First-principles data

We ran SCAN on BaMgPt2Zn (I-4m2) and found that its DOS near EF (about ±0.2 eV) is 0.335 states/eV per atom.

When V2Hf2C3 (R3m, #160) is calculated with MACE-MPA-0 (machine-learned potential), the elastic stiffness constant C44 is 76.72 GPa, the Hill-averaged Poisson ratio is 0.304, the longitudinal sound velocity vl (polycrystalline) is 5.959 km s⁻¹, the S-wave velocity of the polycrystalline material is 3.165 km s⁻¹ and the Debye characteristic temperature from elastic data is 461.2 K.

We ran PBEsol+SOC on NpCuAsO (P4/nmm, #129) and found that its magnetic moment per atom is 0.68 μB per atom.

We ran r2SCAN+rVV10 on Tl3MnNp2Te6 (C2/m, #12) and found that its ΔEf is -0.79 eV per atom.

When RbNd2CuS4 (Cmcm, #63) (600 K) is calculated with r2SCAN, the third-order force as a percentage of the second-order force for classical thermal displacements is 30, the four-phonon share of heat-carrying phonon scattering in per cent is 21 and the percentage of κ_lat carried by phonon coherences is 18.

We ran r2SCAN+rVV10 on La4GeBiS2 (P2/m, #10) and found that its G-modulus is 38.0 GPa, its Young modulus is 95.9 GPa, its Poisson coefficient is 0.26, its mass density is 6.35 g/cc, its incompressibility K is 66.7 GPa and its Ranganathan–Ostoja-Starzewski anisotropy index is 1.2.

We ran r2SCAN+rVV10 with HSE06 band edges on the S vacancy in Ag2CdSnSe2S2 (Fmm2, #42) (in the growth limit that most favours this defect) (remark: further charges may be stable) and found that its energy of defect formation with the Fermi level at the gap centre is 1.68 eV.

We ran r2SCAN on AgAuCr2Se4 (P-6m2) and found that its hull distance is 10 meV atom⁻¹, its cohesive energy is 3.49 eV per atom, its mass density is 6.64 g/cc and its DFT+SOC formation energy is -0.556 eV per atom.

When ZrFe2Si2 (I4/mmm, #139) (same cell size and shape as GdFe2Si2) is calculated with MGGAC, the DOS near EF (about ±0.2 eV) is 0.594 states/eV per atom.

We ran band alignment in G0W0 (on r2SCAN's bands) on the (01-1) face of BiZrO4 (P-1, #2) (remark: about 0.4 eV more on a face of like energy) and found that its G0W0 driving force for photocatalytic hydrogen evolution at pH 7 is -0.56 eV and its limiting driving force for water splitting at pH 7 on the most stable surface (G0W0) is -0.56 eV.

We ran r2SCAN with spin–orbit coupling on hole carriers in InGeTaO6 (P-31c, #163) and found that its Seebeck coefficient α for a doping density of 1e+18/cm³ at 600 K is 853 μV K⁻¹, its Seebeck coefficient α for a doping density of 1e+19/cm³ at 600 K is 655 μV K⁻¹, its Seebeck coefficient α for a doping density of 1e+20/cm³ at 600 K is 457 μV K⁻¹ and its Seebeck coefficient α for a doping density of 1e+21/cm³ at 600 K is 260 μV K⁻¹.

When K3Pu2HfSe6 (C2/m, #12) is calculated with r2SCAN+rVV10, the K 3p PDOS per atom integrated over occupied states is 6.0, the normalized first moment of the occupied K 3p projected density of states about EF is -15.31 eV, the Pu 6d PDOS per atom integrated over occupied states is 1.9, the Pu 5f PDOS per atom integrated over occupied states is 5.5, the normalized first moment of the occupied Pu 5f projected density of states about EF is -0.94 eV and the Hf 5d PDOS per atom integrated over occupied states is 2.6.

When LaSbSe (P4/nmm, #129) is calculated with r2SCAN+rVV10, the Se 4p PDOS per atom integrated over occupied states is 4.6 and the normalized first moment of the occupied Se 4p projected density of states about EF is -2.69 eV.

We ran HSE06 with spin–orbit coupling on the AlAs0.5P0.5/GaAs0.8125P0.1875 interface, pseudomorphic on GaAs(110) and found that its conduction band offset of GaAs0.8125P0.1875 with respect to AlAs0.5P0.5 is 0.127 eV, its valence band offset of AlAs0.5P0.5 with respect to GaAs0.8125P0.1875 is -0.693 eV, its calculated energy gap of AlAs0.5P0.5 is 1.999 eV and its calculated energy gap of GaAs0.8125P0.1875 is 1.433 eV.

We ran r2SCAN on Hf3Mo2Ga3 (P6_3/mcm, #193) and found that its average Bader volume of Hf is 16.6 Å^3, its average Bader volume of Mo is 17.3 Å^3 and its average Bader volume of Ga is 18.5 Å^3.

When CaGa2I6 (R3, #146) is calculated with HSE06, the calculated smallest direct gap is 3.44 eV, the calculated band gap including spin-orbit coupling is 3.22 eV and the calculated smallest direct gap including spin–orbit coupling (SOC) is 3.32 eV.